Calculations on the (010) surface of Fe4Pd3Ni [C2/m] (6.8 Å film) with r2SCAN+rVV10 (remark: doubtful: it includes the strain energy of another functional's geometry) yield a γ_surf of 2.4 J/m². Calculations on a (112̄0)-oriented BiSF surface [#186] (4.0 Å thick layer) with hybrid DFT (HSE06) yield a γ_surf of 0.3 J/m². With DFT (r2SCAN), we obtain for a (101)-oriented Ba₂CuScO₄ surface [#123] a γ_surf of 0.9 J/m². With DFT (r2SCAN), we obtain for the (10-17) surface of RbSrCl3 [R-3] (remark: perhaps lowered by a distortion) a γ_surf of 0.2 J/m². With r2SCAN+U, we obtain for a (111)-oriented Rb₂LiFeF₆ surface [#225] a γ_surf of 0.4 J/m². With DFT (r2SCAN), we obtain for a (100)-oriented Mg₄P₆N₁₂Te surface [#1] a γ_surf of 1.4 J/m². With r2SCAN+rVV10, we obtain for a (100)-oriented Tl₃NbS₄ surface [#217] a γ_surf of 0.3 J/m². Calculations on a (100)-oriented Nd₃Ni₆Ga₂ surface [#229] (non-spin-polarized) with DFT (r2SCAN) yield a γ_surf of 1.4 J/m². With DFT (r2SCAN), we obtain for a (130)-oriented Ti₄InC₂ surface [#63] a γ_surf of 1.8 J/m². With DFT (r2SCAN), we obtain for a (101)-oriented lanthanum copper oxyselenide surface [#129] a γ_surf of 0.7 J/m². Calculations on a (110)-oriented Sc₃SnN surface [#221] with DFT-PBEsol yield a γ_surf of 1.7 J/m². With DFT (r2SCAN), we obtain for a (100)-oriented Zr₈Tc surface [#12] a γ_surf of 1.6 J/m². Calculations on a (201)-oriented Ho₂Pd₂In surface [#127] (Pd termination above Ho) with DFT (r2SCAN) yield a γ_surf of 1.2 J/m². With DFT (r2SCAN), we obtain for a (101)-oriented Ba₃Ta₄ReO₁₅ surface [#127] a γ_surf of 1.2 J/m². Calculations on a (201)-oriented AlCrP₂O₂N₄ surface [#8] with DFT (r2SCAN) yield a γ_surf of 2.0 J/m². With DFT (r2SCAN), we obtain for a (210)-oriented MnFeGe₂ surface [#4] a γ_surf of 1.0 J/m².